Simulation summary

Within r2SCAN meta-GGA, hexagonal NaRh₆Si₄ (P6̄m2, #187) is found to have a DOS at the Fermi level of 0.33 per eV per atom.

Within r2SCAN meta-GGA, MoNi6Zn (P4/mmm) is found to have a DOS at the Fermi level of 0.25 per eV per atom.

monoclinic Sc₃HfTi₂N₆ (C2/m, #12) was studied in r2SCAN meta-GGA, where its DOS at the Fermi level equals 0.31 per eV per atom.

hexagonal NbCoB₄ (P6/mmm, #191) was studied in r2SCAN meta-GGA, where its DOS at the Fermi level equals 0.22 per eV per atom.

rhombohedral Y₈CTe₃S₃ (R3̄m, #166) was studied in r2SCAN+rVV10, where its DOS at the Fermi level equals 0.48 per eV per atom.

Within r2SCAN meta-GGA, CsCl-type LiPb is found to have a DOS at the Fermi level of 0.32 per eV per atom.

Within r2SCAN meta-GGA, orthorhombic La₃Ir₂Zn₉ (Immm, #71) is found to have a DOS at the Fermi level of 0.57 per eV per atom.

Within r2SCAN meta-GGA, La2IrPd3In2 (P3m1) is found to have a DOS at the Fermi level of 0.45 per eV per atom.

Within r2SCAN meta-GGA, orthorhombic Rh₂In₃ (Immm, #71) is found to have a DOS at the Fermi level of 0.38 per eV per atom.

Within r2SCAN meta-GGA, tetragonal Hf₄VSn₃ (I4/mcm, #140) is found to have a DOS at the Fermi level of 0.52 per eV per atom.

Sr2Cu5Al5 (Pmmm) was studied in r2SCAN meta-GGA, where its DOS at the Fermi level equals 0.39 per eV per atom.

Within r2SCAN meta-GGA, monoclinic Sc₂IrSi₃ (Cm, #8) is found to have a DOS at the Fermi level of 0.53 per eV per atom.

orthorhombic V₆WCr (Cmmm, #65) was studied in r2SCAN meta-GGA, where its DOS at the Fermi level equals 1.22 per eV per atom.

Lu2Nb2O7 (Fd-3m) was studied in r2SCAN meta-GGA, where its DOS at the Fermi level equals 0.035 per eV per atom.

trigonal Y₃Rh₉GeB₂ (P3̄m1, #164) was studied in r2SCAN meta-GGA, where its DOS at the Fermi level equals 0.55 per eV per atom.

Within r2SCAN meta-GGA, Ti8IrAl2 (Immm) is found to have a DOS at the Fermi level of 0.77 per eV per atom.